DFT results

Within r2SCAN meta-GGA, Al5 Rh2 Y1 (Immm, no. 71) is found to have an average net Bader charge per Y atom of 1.73 e, an average net Bader charge per Rh atom of -4.16 e and an average net Bader charge per Al atom of 1.32 e. Within EV93, Pb4 Se3 Te1 (R3m, no. 160) is found to have a computed min. direct gap of 1.544 eV. A free-standing 2D crystal of S4 Se6 Sn3 Ti2 (Cm, no. 8) (2 layers) was studied in PET-OMat-S+D3(BJ) (machine-learned potential), where its cleaving energy equals 0.40 J/m². Within r2SCAN+rVV10, Cu(001) on CdF2(111) (fluorite structure) (remark: this method failed a lab check: a work of adhesion's change between two substrates) is found to have a work of separation of 0.840 J/m², a work of adhesion (capped at twice the metal surface energy) of 0.835 J/m² and a contact angle of 126 deg. Au1 La1 Si3 Sr1 (Fmmm, no. 69) was studied in r2SCAN meta-GGA, where its density of states at the Fermi energy including spin-orbit interaction equals 0.42 per eV per atom. Mn3Pd2Pt3 (Cmmm) was studied in r2SCAN + SOC, where its spin magnetisation equals 0.40 T. As1 Ge3 P2 (C2/m, no. 12) was studied in r2SCAN+rVV10, where its K0 equals 34 GPa. Within r2SCAN meta-GGA, Al1 Ir2 Ni2 Ti2 Zn1 (P4̄m2, no. 115) is found to have a g(EF) of 0.49 per eV per atom. Tl2Cu2Mo9Se11 (C2/c) (temperature: 300) was studied in Boltzmann equation in PET-MAD, on a structure that the potential relaxed and DFT didn't, where its mean LTC at 300 K (phonon Boltzmann equation, machine-learned force field) equals 0.81 W m⁻¹ K⁻¹, its maximum directional lattice thermal conductivity κ_lat at T = 300 K (BTE with MLIP force constants) equals 0.97 W m⁻¹ K⁻¹, its MLIP-BTE phonon thermal conductivity at 300 K, minimised over all directions equals 0.69 W m⁻¹ K⁻¹, its ratio of κL along the most conductive direction to that along the least conductive at 300 K (Boltzmann transport, ML interatomic potential) equals 1.42, its average lattice thermal conductivity without isotope scattering at 300 K from the Boltzmann transport equation with a machine-learned interatomic potential equals 0.82 W m⁻¹ K⁻¹ and its phonon ⟨Γ/ω⟩ at 300 K (MLIP, BTE) equals 2.03 %. Within r2SCAN+rVV10, C14H24Cu2O18 (P-1) is found to have a VB effective density of states at 300 K of 8.2e+20 cm⁻³, a ΔE to next VB (same spin) of 0.15 eV and an energy separation between the spin-up and spin-down valence-band maxima of 0.05 eV. Within r2SCAN+U and HSE06, O9 Sr3 V2 Zr1 (C2, no. 5) is found to have an electronic part of the relative permittivity (εel) of 4.97, an ε_ionic of 50.6, a refractive index (RI) of 2.23, a double refraction of 0.041, a reflectivity below the band gap of 0.145 and an electronic polarizability of 25.2 Å³ per formula unit. Electrons in the conduction band of Mg2 S4 Se1 Zn3 (I4̄m2, no. 119) was studied in r2SCAN + SOC, where its thermopower S with 1e+18 carriers/cm³ at 300 K equals -302 μV/K, its thermopower S with 1e+19 carriers/cm³ at 300 K equals -127 μV/K and its thermopower S with 1e+20 carriers/cm³ at 300 K equals -34 μV/K.